Calculated properties

Task: estimate the HSE06 with spin-orbit coupling result for Bi2PtO4 (space group P4/ncc).
Answer: excess of the least direct gap over the band gap by HSE06 with spin-orbit coupling 0.20 eV and narrowing of HSE06's band gap by spin-orbit coupling 0.06 eV